Calculated properties

Ga2CuLaIn in No. 119 / PBEsol (remark: without LO-TO splitting) / maximum zone-center phonon frequency (no LO-TO splitting): 240 cm⁻¹
Tl2MgBaCl6 in No. 148, using the SrMgTl2Cl6 cell parameters / r2SCAN (remark: without LO-TO splitting) / maximum zone-center phonon frequency (no LO-TO splitting): 294 cm⁻¹
Al2B4N3P3 in No. 21 / r2SCAN (remark: without LO-TO splitting) / maximum zone-center phonon frequency (no LO-TO splitting): 899 cm⁻¹
CuCsSe in No. 63, uniaxial strain ∥ [100]: +1.2% / LDA (remark: without LO-TO splitting) / maximum zone-center phonon frequency (no LO-TO splitting): 349 cm⁻¹
Co5MoTaW in No. 8 / r2SCAN (remark: without LO-TO splitting) / maximum zone-center phonon frequency (no LO-TO splitting): 277 cm⁻¹
HgNa2Cs2Sb2 in No. 166 / r2SCAN+D3(BJ) (remark: without LO-TO splitting) / maximum zone-center phonon frequency (no LO-TO splitting): 198 cm⁻¹
Mg9CuO10 in No. 12 / r2SCAN (remark: has imaginary modes; without LO-TO splitting) / maximum zone-center phonon frequency (no LO-TO splitting): 663 cm⁻¹
GaRhSc in No. 62 / MACE-MPA-0 (machine-learned potential) (remark: without LO-TO splitting) / maximum zone-center phonon frequency (no LO-TO splitting): 249 cm⁻¹
Cu2GeSSe2 in No. 36 / PET-MAD-S 1.6 (machine-learned potential) (remark: without LO-TO splitting) / maximum zone-center phonon frequency (no LO-TO splitting): 311 cm⁻¹
AgY3SiS7 in No. 173 / r2SCAN (remark: without LO-TO splitting) / maximum zone-center phonon frequency (no LO-TO splitting): 558 cm⁻¹
Sc3Te2Se in No. 164 / vdW-DF3-opt2 (remark: without LO-TO splitting) / maximum zone-center phonon frequency (no LO-TO splitting): 238 cm⁻¹
SnCd2GeP4 in No. 82, +2.4% (100) biaxial strain / r2SCAN (remark: without LO-TO splitting) / maximum zone-center phonon frequency (no LO-TO splitting): 353 cm⁻¹